Calculated properties

(0001) rhombohedral O24 P6 Sr1 Zr4 surface in R-3, Zr-terminated, with 3 O beneath | r²SCAN | shift of the outer Zr atoms toward the vacuum, relative to the slab midplane: -1.64 Å